{"compound": "rhombohedral SnP2Se3S3", "space_group": "R3, #146", "method": "hybrid DFT (HSE06)", "theoretical band gap [eV]": 1.52}
{"compound": "tetragonal Li2CdI4", "space_group": "I-42m, #121", "method": "an optimally tuned hybrid with spin-orbit coupling", "theoretical band gap [eV]": 5.08}
{"compound": "WCo2Pt", "space_group": "I4/mmm", "system": "at 5 GPa", "method": "optB88-vdW", "theoretical band gap [eV]": 0.00}
{"compound": "triclinic NaAg2UCl8", "space_group": "P-1, #2", "method": "r2SCAN+U", "theoretical band gap [eV]": 0.83}
{"compound": "tetragonal TlRa2BiO6", "space_group": "I4/m, #87", "method": "DFT (r2SCAN)", "theoretical band gap [eV]": 0.12}
{"compound": "tetragonal Ca2Ag8BiSb", "space_group": "P-4m2, #115", "system": "shear strain of +6.75% between the [100] and [001] directions", "method": "hybrid DFT (HSE06)", "theoretical band gap [eV]": 0.00}
{"compound": "rhombohedral Al8Cr7Se20", "space_group": "R3m, #160", "method": "r2SCAN+rVV10", "theoretical band gap [eV]": 0.00}
{"compound": "Ca2LaBiO6", "space_group": "C2/m", "method": "mBJ", "theoretical band gap [eV]": 2.63}
{"compound": "CdSiSbAs", "space_group": "I212121", "method": "PBE0", "theoretical band gap [eV]": 1.39}
{"compound": "trigonal Au2Se", "space_group": "P-3m1, #164", "method": "DFT (LDA)", "theoretical band gap [eV]": 0.00}
{"compound": "ZnSiO3", "space_group": "C2/m", "method": "hybrid DFT (HSE06)", "theoretical band gap [eV]": 4.84}
{"compound": "monoclinic KMnPSe5", "space_group": "C2/m, #12", "method": "r2SCAN+rVV10", "theoretical band gap [eV]": 0.32}